nickel (Fm-3m, cubic) / PBEsol / DOS near E_F (about ±0.2 eV) 1.668 states/eV per atom / ⟨v_F⟩ 2.829 10⁵ m/s / spin polarization near E_F -80.32 % / Hill-averaged shear modulus G_H 107.2 GPa / isotropic Young's modulus in the Voigt–Reuss–Hill (VRH) scheme 277.8 GPa / elastic tensor component C11 314.4 GPa [measured: shear modulus = 75.8 GPa (polycrystal, 293 K, soft), Young's modulus = 214 GPa (fcc), C11 = 246.5 GPa (single crystal, 293 K, adiabatic)]